DFT results

compound, symmetry, method, DOS at the Fermi level [per eV per atom]
Dy-Zn-Tl compound DyZnTl, No. 194, r2SCAN, 0.46
Au-In compound Au6In, No. 148, r2SCAN, 0.31
Y2Ti4Al3C3, C2/c, r2SCAN, 0.38
Nb-Fe-Ni compound NbFeNi14, No. 123, r2SCAN, 1.16
titanium monoboride, No. 63, r2SCAN, 0.46
Pt3BBi, C2/m, r2SCAN, 0.43
Ni-Cu-Zn compound Ni9Cu2Zn, No. 123, r2SCAN, 0.78
Sr-Pd-Al compound Sr2Pd2Al3, No. 12, r2SCAN, 0.43
La-Ni-Zn-Ga compound LaNi4ZnGa2, No. 166, r2SCAN, 0.52
Nb-Mo-Cr compound Nb2MoCr, No. 74, r2SCAN, 0.72
Hf-Zr-Ru compound Hf2ZrRu, No. 123, r2SCAN, 0.83
Y2Ni3RhAs4 (yttrium nickel rhodium arsenide), No. 115, r2SCAN, 0.41
ScTi2NiIr2Al3, Amm2, r2SCAN, 0.60
Hf-V-Pt compound Hf2V3Pt, No. 166, r2SCAN, 0.81
AcHI, No. 166, r2SCAN+rVV10, 0.13
La4AuSn8, Pmm2, r2SCAN, 0.34
Sc-Ni-Cu compound Sc3Ni7Cu2, No. 166, r2SCAN, 0.70
Ca-Pd-Sn compound Ca3Pd3Sn8, No. 12, r2SCAN, 0.42
Ba2Pt3CuSi4, P-4m2, r2SCAN, 0.53
Zr-Mn compound ZrMn12, No. 5, r2SCAN, 0.53
Ni3As (nickel arsenide), No. 82, r2SCAN, 0.51
Pd-Ag-Sn compound Pd2AgSn8, No. 12, r2SCAN, 0.41
Rh4PdBe5, P4/mmm, r2SCAN, 0.41
Pt2La6Se3S, No. 12, r2SCAN+rVV10, 0.69
Sc6SnSe4, Cmcm, r2SCAN, 0.64
Sc-Hf-Zn-Ga compound ScHfZnGa, No. 216, r2SCAN, 0.42
GaCaTeO5, No. 15, r2SCAN, 0.11
Hf-Zr-Ni compound Hf2ZrNi, No. 123, r2SCAN, 0.88
LaAuSi2 (lanthanum gold silicide), No. 63, r2SCAN, 0.31
L12 Pd3V, -, r2SCAN, 0.94
LaCu2Al2, I4/mmm, r2SCAN, 0.57
Au-Al-Sn compound AuAlSn, No. 129, r2SCAN, 0.29